r2SCAN+rVV10 run on Ta2CSe2 [R-3m] finished: worst-axis resistivity scaling figure of merit ρ0 × λ = 254 ×10⁻¹⁶ Ω m²
r²SCAN run on La2Cu5Si3 [Ibam] finished: mean Bader charge on lanthanum atoms = 1.55 e, mean Bader charge on copper atoms = -0.37 e, mean Bader charge on silicon atoms = -0.42 e
r²SCAN run on Ag6VF12 [R-3] finished: shear modulus μ = 4.7 GPa, elastic modulus (E) = 13.5 GPa, transverse contraction ratio = 0.45, crystal density = 5.41 g/cm^3, bulk modulus (K) = 45.9 GPa, universal anisotropy factor AU = 5.3
r²SCAN run on NiZn8Ga2 [C2/m] finished: CIE 1976 lightness = 87, a* value = 0.00, CIE 1976 b* coordinate = -2, chroma in the CIE L*a*b* colour space = 2
r2SCAN+rVV10 run on C30H22Co2N4O10 [P-1] finished: elastic constant C24 = 10.5 GPa, elastic constant C25 = 1.9 GPa, elastic constant C26 = 4.7 GPa, elastic constant C34 = 9.3 GPa, elastic constant C35 = -3.3 GPa, elastic constant C36 = 3.2 GPa
RPBE run on BiIn2Te3 [Immm], (103) surface plane finished: E_vac − EF = 4.30 eV
HSE run on Cs2Na(NH2)3 [P42/m] finished: computed lowest direct bandgap = 3.17 eV, computed electronic band gap Eg with SOC included = 3.06 eV
r²SCAN run on Sr2WN3 [P-1] finished: electron effective mass me* at 18° to [011] = 0.63 m₀, electron effective mass along a direction 29° from [100] = 0.84 m₀, electron effective mass me* at 13° to [1−11] = 0.96 m₀
r2SCAN+rVV10 run on ML BiOI on a TaSe2 electrode finished: unrelaxed work of separation W_sep = 0.238 J m⁻², equilibrium interlayer distance deq = 3.565 Å, contact work function = 5.604 eV
r²SCAN run on Chevrel phase LuMo6S8 finished: crystal density = 6.20 g/cm^3, energy relative to competing phases = -7 meV per atom, E_coh = 5.15 eV per atom, DOS(EF) = 0.36 per eV per atom
r²SCAN run on Tb2AuAl6Si4 [R-3m] finished: distance between the nearest aluminum and silicon atoms = 2.50 Å, distance between the nearest gold and aluminum atoms = 2.55 Å, distance between the nearest terbium and silicon atoms = 2.97 Å
r2SCAN0, of the electrons alone, at long wavelengths run on ordered Mg0.75Zn0.25Te [P-43m] finished: birefringence Δn = 0.000, optical refractive index = 2.272
r²SCAN run on Y2NiRhB2N2 [P-4m2] finished: C_abs/V of a small sphere in water (400–700 nm) = 21 μm²/μm³, C_abs/V of a small sphere in water (700–1350 nm) = 11 μm²/μm³
HSE run on BaReO4Cl [Pmn21] finished: computed band-gap energy = 4.77 eV
r2SCAN with HSE06 band edges run on Bi5O7(NO3) [P21/c], H at an interstitial site, host decomposition products as atomic reservoirs finished: ΔEf(q = +1) with the Fermi energy at the VBM = -1.24 eV, ΔEf(q = -1) with the Fermi energy at the VBM = 5.26 eV
r²SCAN run on SrBOF3 [P21/c] finished: computed lowest direct bandgap = 7.88 eV
r²SCAN run on amorphous Ni62Nb38 (remark: a learned potential made the glass) finished: mass per unit volume = 8.901 g/cm^3, mean coordination number (MCN) = 12.21, average bond length = 2.668 Å, formation energy E_f = -0.109 eV per atom
r2SCAN+rVV10 run on SnGeTe3 [P-31m] finished: average self-force constant of Sn = 67 N/m, average self-force constant of Ge = 172 N/m, average self-force constant of Te = 80 N/m
r²SCAN run on LiGaGe [P63mc], (0001) surface plane, Ga termination above Ge and, on the other side, Li termination above Ge finished: mean specific surface energy = 0.74 J m⁻², mean surface stress (fxx + fyy)/2 (tension positive) = 0.6 N/m
r2SCAN+D3(BJ)-ATM run on RbSr2O6At [R-3] finished: lowest zone-centre optic mode frequency (negative when imaginary) = 86.92 cm-1, mean clamped-ion dielectric constant = 3.271, directionally averaged long-wavelength refractive index = 1.809, linear birefringence (e-ray index minus o-ray index) = 0.039
r2SCAN+rVV10 run on Bi2ZnSe4 [C2/m] finished: E_f = -0.49 eV per atom
r²SCAN run on KCdAu3(CN)6 [P312] finished: B/G = 3.31, P-wave velocity VP = 2.98 km s⁻¹, vt = 1.38 km s⁻¹, mean sound velocity vm = 1.56 km s⁻¹, characteristic Debye temperature Θ = 172 K, κ_min = 0.44 W/m·K
r2SCAN with spin–orbit coupling run on LaY3Sc4O12 [Pm] finished: magnitude of the valence-band spin splitting = 0.00 meV, energy separation of the spin-split conduction bands = 0.00 meV
HSE run on amorphous zirconium-aluminum-oxygen (18.2 at.% Zr, 18.2 at.% Al and 63.6 at.% O), Si on the O site, site-to-site average (remark: this method missed its lab check; a learned potential made the glass; only 3 of 6 sites gave a value) finished: E_vert(0→-1) referenced to the valence band maximum = 5.35 eV, Ec − E_vert(0→-1) = 0.04 eV, E_vert(-1→-2) referenced to the valence band maximum = 5.10 eV, Ec − E_vert(-1→-2) = 0.25 eV
r²SCAN run on Ba3NaMg4 [P4/mmm], at the lattice parameters of Ba3SrMg4 finished: average DOS within approximately ±0.2 eV of the Fermi level = 0.883 states/eV per atom
r2SCAN+rVV10 run on a-BCNH (atomic ratio B:C:N:H = 49:24:10:17, mass density 2.634 g cm⁻³) (remark: a learned potential made the glass; the glass is under strong stress) finished: specific heat capacity in the harmonic approximation at 100 K = 0.127 J/g·K, specific heat capacity in the harmonic approximation at 150 K = 0.309 J/g·K, specific heat capacity in the harmonic approximation at 200 K = 0.525 J/g·K, specific heat capacity in the harmonic approximation at 250 K = 0.746 J/g·K, specific heat capacity in the harmonic approximation at 300 K = 0.956 J/g·K, specific heat capacity in the harmonic approximation at 400 K = 1.31 J/g·K
r2SCAN+rVV10 run on ordered Mg0.5Cd0.5S [R-3m], (11-26) surface plane finished: surface energy γ = 0.83 J m⁻²
r²SCAN run on LiAuSe [Fddd] finished: c-axis hole mass mh,c = 0.57 m₀, a-axis hole effective mass = 0.95 m₀, hole effective mass along the b axis = 1.1 m₀
r²SCAN run on Zr0.8Al0.2O1.16N0.5/GaN heterojunction (remark: a learned potential made the glass) finished: density of the dielectric = 5.010 g/cm^3, optical dielectric constant of the insulator = 5.148
r²SCAN run on NH4BePO4 [Pna21] (remark: signs depend on the cell's orientation) finished: Pockels tensor component r13 (electronic part) = -0.14 pm/V, Pockels tensor component r33 (electronic part) = 0.17 pm/V, Pockels tensor component r42 (electronic part) = -0.27 pm/V, Pockels tensor component r23 (electronic part) = -0.27 pm/V, Pockels tensor component r51 (electronic part) = -0.14 pm/V
Boltzmann equation in r2SCAN+rVV10 run on Hg2NpO4 [P-1] (remark: without scattering by spins) finished: highest-to-lowest directional ratio of lattice thermal conductivity κl at 300 K obtained by solving the BTE with r2SCAN force constants = 5.04, worst-direction phonon thermal conductivity kph at 300 K (Boltzmann transport, r2SCAN) = 0.97 W/m·K, average κ_lat (r2SCAN+vdW, 300 K) = 2.81 W/m·K
r²SCAN run on La3Rh2Al9 [Immm] finished: mean atomic volume = 20.0 Å3/atom